Calculated properties

| Formula | Space group | System | Method | Remark | Result |
|---|---|---|---|---|---|
| SrCaPt2Zn | Imm2 | - | DFT-HSE06 | - | cell volume per atom 22 Å³/atom |
| PdClF3 | P1, no. 1 | - | r2SCAN+rVV10 | - | DOS at EF 0.27 per eV per atom |
| SrMgZn2In2 | P-3m1 | - | DFT-r2SCAN | - | L* value 84; a* value 0.00; CIE 1976 b* coordinate -2; C*ab 2 |
| Mg-Nb-Zn compound Mg2NbZn3 | P4/mmm, no. 123 | - | BEEF-vdW | - | ΔEf 0.0 eV/atom |
| Ca2NiTe4O10Cl2 | P-1 | at 300 K | r2SCAN+U | - | a-axis lattice thermal conductivity 1.7 W/m·K; lattice thermal conductivity along [010] 1.4 W/m·K; c-axis lattice thermal conductivity 1.6 W/m·K |
| BiNS2F6 | Cmmm, no. 65 | - | HSE06+D3 | - | length of lattice vector a 7.651 Å; b 7.772 Å; lattice constant c 6.222 Å; density 3.600 g/cm³; mean nearest-neighbour (NN) spacing 1.839 Å; shortest center-to-vertex distance in the F coordination polyhedron 1.989 Å |
| Ag3In(PO4)2 | C2/m | electrons | HSE06 with spin–orbit coupling | - | Seebeck coefficient at 300 K and a carrier concentration of 1e+18 cm⁻³ -386 μV/K; Seebeck coefficient at 300 K and a carrier concentration of 1e+19 cm⁻³ -197 μV/K; Seebeck coefficient at 300 K and a carrier concentration of 1e+20 cm⁻³ -61 μV/K |
| RbCd(NO2)3 | R3 | - | DFT-r2SCAN | - | highest linear electro-optical (Pockels) coefficient 3.50 pm/V; maximum n³r 16.0 pm/V; max. EO figure of merit n³r/εr (εr parallel to the field) 2.75 pm/V |
| Ti-Ru-Cu compound Ti4RuCu | P4/mmm, no. 123 | - | DFT-r2SCAN | - | ΔEf -0.3 eV/atom |
| Pt-Zn-Sn compound Pt9Zn2Sn | P4/mmm, no. 123 | - | DFT-r2SCAN | metallic, and in good metals electrons carry most of the heat | Pugh ratio (K/G) 3.12; longitudinal wave velocity 4.25 km s⁻¹; speed of sound (transverse waves) 2.01 km s⁻¹; Debye sound velocity vD 2.27 km s⁻¹; Debye temp. 272 K; minimal lattice thermal conductivity (k_min) 0.75 W/m·K |
| Y2Nb3Ge4 | Pnma | - | DFT-r2SCAN | - | K0 135 GPa |
| Yb-Tl compound Yb2Tl | Pnma, no. 62 | - | DFT-r2SCAN | - | ΔEf -0.4 eV/atom |
| HgGe5Si2As2 | I-4m2 | - | DFT-r2SCAN | - | modulus of rigidity (G) 42 GPa; elastic modulus 104 GPa |
| Na5HClF3 | Cm, no. 8 | - | DFT-PBEsol | doubtful | directionally averaged hole effective mass (harmonic mean) 3.394 mₑ |
| Mn2CaO4 marokite | - | - | DFT-HSE06 | - | calculated minimum direct energy gap 3.90 eV |
| RbSb2 | C2/m | - | r2SCAN with spin–orbit coupling | The undoped crystal's own electrons and holes change the coefficient by 10 μV/K or more up to 10¹⁸ per cm³ at 600 K and up to 10¹⁹ at 900 K, and the second set's often at heavier doping and lower temperature too. Those values, of which some even have their sign reversed, hang on the gap, and on giving electrons and holes the same relaxation time. r2SCAN usually makes a gap too narrow. HSE06 gives these bands a gap of 0.83 eV | Seebeck coeff. (intrinsic, 3rd most conductive direction, 300 K) 155 μV/K; Seebeck coeff. (intrinsic, 3rd most conductive direction, 600 K) 50 μV/K; Seebeck coeff. (intrinsic, 3rd most conductive direction, 900 K) 37 μV/K |